First-principles data

compound & symmetry & functional & unit cell volume [Å³] & number of formula units Z \\
\hline
Ru2CoNiAl4 & I4/mmm & r2SCAN meta-GGA & 199.5 & 2 \\